## MnAl2 in Pnma
DFT (r2SCAN) results
energy above the convex hull: 9 meV atom⁻¹
E_coh per atom: 3.73 eV per atom
DOS at EF: 0.37 per eV per atom
bare Sommerfeld coefficient: 2.64 mJ/(mol K²)
D_calc: 4.25 g/cm^3

## Zr8Ti in I4/mmm
DFT (r2SCAN) results
energy above the convex hull: 85 meV atom⁻¹
E_coh per atom: 5.49 eV per atom
DOS at EF: 1.47 per eV per atom
bare Sommerfeld coefficient: 31.14 mJ/(mol K²)
D_calc: 6.34 g/cm^3

## Ru7B3 in P63mc
DFT (r2SCAN) results
energy above the convex hull: 72 meV atom⁻¹
E_coh per atom: 6.41 eV per atom
DOS at EF: 0.81 per eV per atom
bare Sommerfeld coefficient: 19.1 mJ/(mol K²)
D_calc: 10.84 g/cm^3
measured: density 10.789 g/cm³ (X-ray)

## BaRh3Ge6 in Cmcm
DFT (r2SCAN) results
energy above the convex hull: 56 meV atom⁻¹
E_coh per atom: 4.63 eV per atom
DOS at EF: 0.34 per eV per atom
bare Sommerfeld coefficient: 8.0 mJ/(mol K²)
D_calc: 7.54 g/cm^3

## Sc4AgZn5 in P4/mmm
DFT (r2SCAN) results
energy above the convex hull: 59 meV atom⁻¹
E_coh per atom: 2.96 eV per atom
DOS at EF: 0.60 per eV per atom
bare Sommerfeld coefficient: 14.0 mJ/(mol K²)
D_calc: 5.73 g/cm^3

## Na2Mn2SiSe6 in C2/m
DFT (r2SCAN) results
energy above the convex hull: 71 meV atom⁻¹
E_coh per atom: 3.43 eV per atom
DOS at EF: 0.20 per eV per atom
bare Sommerfeld coefficient: 5.3 mJ/(mol K²)
D_calc: 4.40 g/cm^3

## CaSn5 in P6/mmm
DFT (r2SCAN) results
energy above the convex hull: 123 meV atom⁻¹
E_coh per atom: 3.22 eV per atom
DOS at EF: 0.44 per eV per atom
bare Sommerfeld coefficient: 6.18 mJ/(mol K²)
D_calc: 6.43 g/cm^3
E_form (SOC): -0.150 eV per atom

## ErMo6S8 in R-3
DFT (r2SCAN) results
energy above the convex hull: 0.0 meV atom⁻¹
DOS at EF: 0.37 per eV per atom
bare Sommerfeld coefficient: 13.1 mJ/(mol K²)
D_calc: 6.13 g/cm^3

## CaIrB in Cmce
DFT (r2SCAN) results
energy above the convex hull: 16 meV atom⁻¹
E_coh per atom: 5.77 eV per atom
DOS at EF: 0.29 per eV per atom
bare Sommerfeld coefficient: 2.04 mJ/(mol K²)
D_calc: 7.49 g/cm^3
E_form (SOC): -0.625 eV per atom

## Ba2AgZn in P4/mmm
DFT (r2SCAN) results
energy above the convex hull: 43 meV atom⁻¹
E_coh per atom: 2.29 eV per atom
DOS at EF: 0.96 per eV per atom
bare Sommerfeld coefficient: 9.00 mJ/(mol K²)
D_calc: 5.47 g/cm^3

## Gd2Co2Hg in Cmmm
DFT (r2SCAN) results
energy above the convex hull: 14 meV atom⁻¹
E_coh per atom: 3.85 eV per atom
DOS at EF: 0.69 per eV per atom
bare Sommerfeld coefficient: 8.10 mJ/(mol K²)
D_calc: 10.03 g/cm^3
E_form (SOC): -0.289 eV per atom

## ScHfCoRu in F-43m
DFT (r2SCAN) results
energy above the convex hull: 22 meV atom⁻¹
E_coh per atom: 5.92 eV per atom
DOS at EF: 0.29 per eV per atom
bare Sommerfeld coefficient: 2.76 mJ/(mol K²)
D_calc: 9.88 g/cm^3
E_form (SOC): -0.573 eV per atom